Simulation summary

Q: What does vdW-DF-cx give for the (100) surface of Ba5Sr4 (I4/mmm) (14.3 Å film)?
A: The density of states within about 0.2 eV of the Fermi level is 0.786 states/eV per atom.

Q: What does r2SCAN meta-GGA give for Si9Sn (Cc)?
A: The bulk modulus is 89 GPa.

Task: estimate the r2SCAN meta-GGA result for Mo2W (Cmmm).
Answer: states at the Fermi level per eV per atom of its element (W 5d) 0.31 and states at the Fermi level per eV per atom of its element (Mo 4d) 0.49

Q: What does r2SCAN meta-GGA give for GaIn4Pd (I41/amd)?
A: The mean Bader basin volume (Pd) is 22.3 Å³, the mean Bader basin volume (In) is 23.7 Å³ and the mean Bader basin volume (Ga) is 21.4 Å³.

Q: What does r2SCAN+rVV10 give for Cl8Cu2TeTl (P-1)?
A: The calculated least direct gap is 0.24 eV and the calculated band gap with spin-orbit coupling is 0.20 eV.

Q: What does r2SCAN meta-GGA give for Ag3PdTi8 (P4/mmm)?
A: The colour CIELAB (L*) is 82, the colour CIELAB (a*) is -2, the colour CIELAB (b*) is 1 and the colour CIELAB (C*) is 2.

Q: What does r2SCAN meta-GGA give for Cs2H6LiRh (P-3m1)?
A: The hole mass (in the ab plane) is 26 m_e.

Q: What does HSE06 hybrid DFT give for Pd3Pt5 (P4/mmm)?
A: The calculated band gap is 0.00 eV.

Task: estimate the r2SCAN meta-GGA result for garnet-type Li3Nd3O12W2.
Answer: vibrational free energy (50 K) 69 meV/atom, vibrational free energy (100 K) 68 meV/atom, vibrational free energy (200 K) 59 meV/atom, vibrational free energy (298 K) 44 meV/atom, vibrational free energy (600 K) -39 meV/atom and vibrational free energy (1000 K) -204 meV/atom

Q: What does r2SCAN+rVV10 give for niobium oxide diiodide (NbOI2) (C2) (at 600 kelvin)?
A: The lattice thermal conductivity (a) is 0.82 W/(m K), the lattice thermal conductivity (b) is 8.9 W/(m K) and the lattice thermal conductivity (c) is 5.1 W/(m K).

Task: estimate the r2SCAN meta-GGA result for Hg_Li in Cu2Li2O6Te (C2/m) (substituted fraction x = 1/8) (remark: doubtful: two programs disagree under PBEsol).
Answer: net spin moment of the cell 0.093 μB

Task: estimate the r2SCAN meta-GGA result for AgBiTe2 (R-3m).
Answer: bulk modulus 51 GPa

Q: What does PET-OMat-S (machine-learned potential) give for ScIrAl (P-62m) (remark: doubtful: it relaxed to a cell whose proportions differ from the given one's by over 8%; without LO-TO splitting)?
A: The highest zone-center phonon is 359 cm⁻¹.

Task: estimate the r2SCAN meta-GGA result for Rh4GeAs3 (Pm).
Answer: density 9.53 g/cm³, energy above competing phases 7 meV/atom, cohesive energy 4.85 eV/atom and states at Fermi level 0.40 per eV per atom

Q: What does RPA, on RPBE's structures give for the (110) surface of TmAuGa2 (Cmcm)?
A: The adsorption energy of CO in the RPA is -0.64 eV.

Q: What does r2SCAN meta-GGA give for hafnium digermanide (HfGe2) (P6222) (remark: metallic, and in good metals electrons carry most of the heat)?
A: The bulk over shear modulus is 1.34, the longitudinal sound speed is 4.98 km/s, the transverse sound speed is 3.04 km/s, the mean sound speed is 3.36 km/s, the Debye temperature is 385 K and the minimum lattice thermal conductivity is 0.91 W/(m K).